Simulation summary

At the G0W0 with the Bethe-Salpeter equation (from r²SCAN) level, Ca2Hf3O8 in C2/m (remark: estimated for the indirect exciton, with the direct one at 5.92 eV) shows a calculated optical gap by G0W0 and the Bethe-Salpeter equation of 5.77 eV.

At the G0W0 with the Wannier-Mott model (from r²SCAN) level, CsNdCdTe3 in Cmcm (remark: with the binding by the Wannier-Mott model; 4f levels left out) shows a calculated optical gap by G0W0 and the Bethe-Salpeter equation of 2.75 eV and an energy of the lowest direct exciton by G0W0 and the Bethe-Salpeter equation of 2.79 eV.